Computed values

* YbRhSn (space group P-62m): DFT (r2SCAN) (remark: metallic, and in good metals electrons carry most of the heat) B/G 3.16, longitudinal sound velocity 3.71 km/s, shear-wave speed cs 1.75 km/s, average elastic wave velocity vm 1.97 km/s, T_Debye 213 K, minimum phonon thermal conductivity 0.53 W/m·K